Calculated properties

When tetragonal rutile vanadium dioxide is calculated with PET-OMat-S (machine-learned potential) (remark: doubtful: it relaxed to a cell whose proportions differ from the given one's by over 8%), the volume of the unit cell is 61.81 Å³ and the number of atoms in the cell is 6.
We ran HSE06 on stannite Cu2HgGeS4 and found that its cell volume V (16 atoms) is 322.9 Å³.
When cubic perovskite potassium magnesium fluoride is calculated with MACE-MPA-0 (machine-learned potential), the cell volume is 66.50 Å³ and the number of formula units Z is 1.
When monoclinic Pt6Si5 (P2_1/m) is calculated with r2SCAN, the volume of the unit cell is 337.0 Å³ and the number of atoms in the cell is 22.
When hexagonal LaCo (P6_3/mmc) is calculated with r2SCAN, the unit cell volume (Z = 2) is 93.60 Å³.
When rhombohedral BeAlAsTe (R3m) is calculated with r2SCAN, the unit-cell volume (hexagonal axes, Z = 3) is 274.1 Å³ and the volume per atom is 22.84 Å³.
When tetragonal Mg3CdSe4 (P-4m2) is calculated with SG4, the unit cell volume is 212.6 Å³ and the number of formula units Z is 1.
When tetragonal Pb4Ga4GeS12 (P-42_1c) is calculated with r2SCAN+D4, the cell volume V is 1003 Å³ and the number of atoms in the cell is 42.